Computed values

Task: estimate the r2SCAN result for Nb2Pt9Cu in P4/mmm.
Answer: plasma frequency ω_p 2.77 eV, rms band velocity at the Fermi level 3.24 ×10⁵ m/s, ρλ 24.0 ×10⁻¹⁶ Ω m², minimum plasma frequency 2.62 eV, largest principal value of ω_p 2.84 eV and product of bulk resistivity and mean free path (ρ_0λ) along the optimal axis 23.4 ×10⁻¹⁶ Ω m²

Task: estimate the r²SCAN with HSE06 band edges result for the point defect Pb_i in aragonite-type lead(II) carbonate (in the growth that favours it most) (remark: further charges may be stable).
Answer: formation energy (E_F = E_g/2) 1.96 eV

Q: What does r²SCAN+U give for 1T-Li2MnO2?
A: The absolute value of the nuclear quadrupole coupling constant of manganese is 2.30 MHz, the highest NQR transition frequency for Mn is 0.675 MHz, the O-site V_zz is 0.47 ×10²¹ V/m², the asymmetry parameter of the electric field gradient at O is 0.10, the absolute value of the nuclear quadrupole coupling constant of oxygen is 0.289 MHz and the highest NQR transition frequency for O is 0.087 MHz.

Q: What does PBEsol+DMFT give for Ta2TiAl9 in Fmmm?
A: The largest persistent d-electron local moment in the paramagnet is 0.192 μ_B, the highest instantaneous on-site magnetic moment of the d electrons is 1.653 μ_B and the quasiparticle mass enhancement is 1.085.